First-principles data

Task: estimate the revTPSS result for cubic Cr3Si (trichromium silicide) (space group Fm-3m, No. 225) (remark: doubtful).
Answer: unit cell volume (16 atoms) 183.5 Å³ and volume per atom 11.47 Å³

Task: estimate the DFT-PBE result for Sn2CO2 (space group I-4m2).
Answer: unit cell volume (Z = 2) 150.9 Å³

Q: What does r2SCAN+D3(BJ) give for HfSnSe2Te2 (space group Pm)?
A: The unit cell volume (Z = 1) is 177.0 Å³ and the volume per atom is 29.50 Å³.

Q: What does optB88-vdW give for rhombohedral MoN3TaW (space group R3, No. 146)?
A: The unit cell volume (hexagonal axes) is 189.3 Å³ and the number of atoms in the cell is 18.

Q: What does PET-MAD-S 1.6 (machine-learned potential) give for c-silicon?
A: The unit cell volume (8 atoms) is 161.4 Å³ and the volume per atom is 20.18 Å³.

Q: What does r2SCAN+SOC give for monoclinic CInZr3 (space group C2/m, No. 12)?
A: The unit cell volume (Z = 4) is 385.1 Å³ and the volume per atom is 19.26 Å³.

Q: What does r2SCAN+D3(BJ) give for monoclinic ClInS (space group P2_1/m, No. 11)?
A: The unit cell volume (Z = 2) is 156.9 Å³ and the volume per atom is 26.14 Å³.

Task: estimate the PET-OMat-S (machine-learned potential) result for B2 nickel monoaluminide.
Answer: unit cell volume 24.03 Å³ and number of formula units Z 1

Q: What does DFT-r2SCAN give for tetragonal Cu5MnSb (space group P4/mmm, No. 123)?
A: The unit cell volume (Z = 1) is 101.5 Å³ and the volume per atom is 14.51 Å³.

Q: What does SevenNet-l3i5 (machine-learned potential) give for tetragonal ordered KCd0.5Hg0.5Cl3 (space group P4/mmm, No. 123)?
A: The unit cell volume is 299.1 Å³ and the number of atoms in the cell is 10.

Q: What does DFT-HSE06 give for ZnBeTe2 (space group Pna21)?
A: The unit cell volume (Z = 4) is 407.0 Å³.

Task: estimate the DFT-r2SCAN result for monoclinic GeMo2Si3Ta4Zr2 (space group C2, No. 5).
Answer: unit cell volume 397.5 Å³, number of formula units Z 2 and volume per atom 16.56 Å³

Q: What does DFT-PBEsol give for MgBeZn4Te6 (space group P3m1)?
A: The unit cell volume (Z = 1) is 333.1 Å³.

Task: estimate the DFT-r2SCAN result for tetragonal CaGePt3 (space group P4mm, No. 99).
Answer: unit cell volume 92.50 Å³ and number of formula units Z 1

Q: What does EAM (force field) give for cubic Cu4MgPt (space group F-43m, No. 216)?
A: The unit cell volume is 327.7 Å³, the number of atoms in the cell is 24 and the volume per atom is 13.65 Å³.

Task: estimate the SevenNet-0 (machine-learned potential) result for tetragonal Ba2CrO5STa (space group I4mm, No. 107) (remark: not the ground state).
Answer: unit cell volume (20 atoms) 303.3 Å³

Task: estimate the DFT-PBEsol result for hexagonal CaIn2Pt4Y (space group P-6m2, No. 187).
Answer: unit cell volume (8 atoms) 158.5 Å³ and volume per atom 19.82 Å³

Task: estimate the r2SCAN+rVV10 result for tetragonal BiCo2SbZr2 (space group P-4m2, No. 115).
Answer: unit cell volume 113.7 Å³ and number of atoms in the cell 6

Task: estimate the rev-vdW-DF2 result for orthorhombic (NO2)SbF6 (nitronium hexafluoroantimonate) (space group Cmmm, No. 65).
Answer: unit cell volume 281.2 Å³ and number of formula units Z 2

Q: What does DFT-r2SCAN give for tetragonal AsCuLuO (space group P4/nmm, No. 129)?
A: The unit cell volume is 125.8 Å³, the number of formula units Z is 2 and the volume per atom is 15.73 Å³.

Q: What does SevenNet-l3i5 (machine-learned potential) give for Y2NBr3 (space group Ibam)?
A: The unit cell volume (24 atoms) is 599.6 Å³.

Task: estimate the DFT-r2SCAN result for Y6Bi17IrO36 (space group P1).
Answer: unit cell volume (Z = 1) 1030 Å³

Q: What does DFT-r2SCAN give for hexagonal CdCs2Ge (space group P-6m2, No. 187)?
A: The unit cell volume is 424.9 Å³, the number of formula units Z is 2 and the volume per atom is 53.11 Å³.

Q: What does PET-OMAD-S (machine-learned potential) give for rhombohedral ordered IrBiTe0.25Se0.75 (space group R3, No. 146)?
A: The unit cell volume (hexagonal axes, 36 atoms) is 772.3 Å³.